1. tetragonal SnZnPdIr in No. 119: PBEsol+DMFT Sommerfeld constant 3.164 mJ/(mol K²)
2. hexagonal NiLaSb in No. 194, (10-10) plane strained biaxially by +3.6%, remaining dimensions unchanged: PBEsol+DMFT Sommerfeld constant 4.101 mJ/(mol K²)